Compound & Space group & System & Method & Transition level above valence band (+3/+1) [eV] & Transition level below conduction band (+3/+1) [eV] \\
\hline
half-Heusler VRuSb & No. 216 & Sb vacancy defect & r²SCAN with HSE06 band edges & 0.22 & 0.94 \\